DFT results

Within GGA-PBEsol, ZnCaGe (P6₃/mmc, #194) is found to have a unit cell volume (6 atoms) of 125.8 Å³ and a volume per atom of 20.97 Å³.
Within Stillinger-Weber (force field), Zn₂Hg₂CdSe₅ (R3m, #160) is found to have a unit-cell volume (hexagonal axes) of 771.8 Å³ and a number of formula units Z of 3.
Within SevenNet-0 (machine-learned potential), Ba₄ScSbTa₂O₁₂ (P4/mmm, #123) is found to have a conventional cell volume of 300.0 Å³, a number of formula units Z of 1 and a volume per atom of 15.00 Å³.
Within r²SCAN, Ag₃B₅O₉ (P-6m2, #187) is found to have a unit-cell volume of 240.0 Å³, a number of formula units Z of 1 and a volume per atom of 14.12 Å³.
Within PBE+D3, AlBSb₂ (P3m1, #156) is found to have a cell volume V (12 atoms) of 286.8 Å³.
Within MACE-MPA-0 (machine-learned potential), VIn₂FCl₄ (P4/mmm, #123) is found to have a unit cell volume (8 atoms) of 222.8 Å³ and a volume per atom of 27.85 Å³.
Within r²SCAN, PdBe₄O₅ (P4₂/mmc, #131) is found to have a unit-cell volume of 157.6 Å³ and a number of formula units Z of 2.
Within r²SCAN, Nb2Co7Pt11 (P4/mmm) is found to have a volume of the conventional unit cell (Z = 1) of 283.0 Å³ and a volume per atom of 14.15 Å³.
AlCoRu (Cmcm, #63) was studied in GGA-PBEsol, where its cell volume V equals 150.9 Å³, its number of formula units Z equals 4 and its volume per atom equals 12.58 Å³.
Al₃Tm₂ (Fdd2, #43) was studied in r²SCAN, where its unit cell volume equals 860.0 Å³, its number of atoms in the cell equals 40 and its volume per atom equals 21.50 Å³.
Within r²SCAN, PdRh₂Si₃ (P-62m, #189) is found to have a cell volume (6 atoms) of 89.70 Å³.
Within SevenNet-l3i5 (machine-learned potential), Co₂MnAs₂ (P-3m1, #164) is found to have a cell volume V (Z = 1) of 72.04 Å³ and a volume per atom of 14.41 Å³.
Y2BiThO4 (P4/mmm) was studied in r2SCAN+rVV10, where its cell volume V (Z = 1) equals 144.1 Å³.
Within MACE-MPA-0 (machine-learned potential), TaAgO₃ (R-3c, #167) is found to have a unit cell volume (hexagonal axes, 30 atoms) of 375.2 Å³.
ZnCuAs (P6₃mc, #186) was studied in r²SCAN, where its unit-cell volume equals 106.4 Å³ and its number of atoms in the cell equals 6.
Within GFN1-xTB (tight binding), Si₃CGe₂ (P3m1, #156) is found to have a unit cell volume (6 atoms) of 113.3 Å³ and a volume per atom of 18.88 Å³.
β-PbO (Pbcm, #57) was studied in DFT-LDA, where its volume of the unit cell equals 145.6 Å³ and its number of atoms in the cell equals 8.
PaWB2 (Pnma) was studied in r²SCAN, where its cell volume V equals 211.7 Å³ and its number of formula units Z equals 4.
Ag₃Ni₃La₂Sr (P-62m, #189) was studied in GGA-PBEsol, where its cell volume equals 193.9 Å³ and its number of atoms in the cell equals 9.
ZrSiO4 (Cmcm) was studied in r²SCAN, where its volume of the conventional unit cell (Z = 4) equals 297.6 Å³.
Within r2SCAN+rVV10, Hg8Zn3FeTe12 (P1) is found to have a unit cell volume (Z = 1) of 774.2 Å³.
Within PET-OMAD-S (machine-learned potential), AlGaAsSb (I2₁2₁2₁, #24) is found to have a cell volume V (16 atoms) of 410.4 Å³.
L12 Al₃Nb was studied in AM05, where its volume of the unit cell equals 62.24 Å³ and its number of formula units Z equals 1.
Rb2ZrCl4Br2 (I4/m) was studied in HSE, where its unit cell volume (Z = 2) equals 601.7 Å³ and its volume per atom equals 33.43 Å³.
Within GGA-PBE, SnRb₂Br₅Cl (I4mm, #107) is found to have a cell volume V of 652.0 Å³ and a number of formula units Z of 2.
Sr6As2PN (P21/c) was studied in r2SCAN+rVV10, where its volume of the conventional unit cell equals 595.6 Å³ and its number of atoms in the cell equals 20.
Within r²SCAN, CaMoO3F2 (Cc) is found to have a unit-cell volume (Z = 4) of 406.0 Å³.
Pt₂Nb₅Ta₃ (Amm2, #38) was studied in GGA-PBEsol, where its cell volume V equals 339.8 Å³ and its number of formula units Z equals 2.
Cs2Sb3O8 (C2/m) was studied in r²SCAN, where its unit cell volume equals 486.7 Å³, its number of formula units Z equals 2 and its volume per atom equals 18.72 Å³.
BaCr₂P₄O₁₄ (P-1, #2) was studied in r2SCAN+U, where its volume of the unit cell (21 atoms) equals 276.8 Å³ and its volume per atom equals 13.18 Å³.
Within HSE, In₃Al₃Ga₄P₄Sb₆ (Cm, #8) is found to have a cell volume V (40 atoms) of 1078 Å³ and a volume per atom of 26.95 Å³.
Within r²SCAN, AuPd₃Ta (C2/m, #12) is found to have a unit cell volume of 320.4 Å³ and a number of atoms in the cell of 20.